At the r²SCAN level, CuV₅ in P4/mmm, tetragonal shows a density of states within about 0.2 eV of the Fermi level of 1.252 states/eV per atom. According to r²SCAN+rVV10 shifted to the HSE06 gap, Au₂Br₅Li in P1, triclinic has a computed onset above band gap of 0.00 eV, an onset of direct absorption at 10 per μm of 1.33 eV, a direct absorption at 589 nm of 27 per μm and an efficiency of an ideal solar cell 0.5 μm thick by direct absorption of 33.1 %. At the DD-RSH-CAM level, a Gaᵢ center in Ga₄O₉Sr₃ in P-1, triclinic shows a transition level above valence band (+3/+1) of 4.12 eV and a transition level below conduction band (+3/+1) of 2.64 eV. According to MACE-MPA-0 (machine-learned potential), NbWRuCo5 in Pmm2 has an energy of formation of -0.1 eV/atom. At the HSE06 with spin–orbit coupling level, In₀.₀₆₂₅Al₀.₉₃₇₅As₀.₄₃₇₅P₀.₅₆₂₅/Al₀.₃₁₂₅Ga₀.₆₈₇₅As₀.₆₈₇₅P₀.₃₁₂₅, strained to GaAs (110) shows an electron barrier from the first layer into the second of 0.356 eV, a hole barrier from the first layer into the second of -0.447 eV, a computed first layer's gap of 2.010 eV and a computed second layer's gap of 1.919 eV. At the r²SCAN level, eta-CNb₄Ni₂ shows an elastic constant (C11) of 352 GPa, an elastic constant (C12) of 154 GPa and an elastic constant (C44) of 96.2 GPa. At the r²SCAN with HSE06 band edges level, an Yᵢ center in trigonal O₂SY₂ shows a transition level above valence band (0/-1) of 3.99 eV. According to r²SCAN, C₂CdO₆Rb₂ in R-3m, rhombohedral has a field gradient Vzz (C) of 2.95 ×10²¹ V/m², a field gradient's asymmetry (C) of 0.00, a field gradient Vzz (O) of -13.7 ×10²¹ V/m², a field gradient's asymmetry (O) of 0.92, a quadrupole coupling size (O) of 8.51 MHz and a highest NQR line (O) of 2.28 MHz.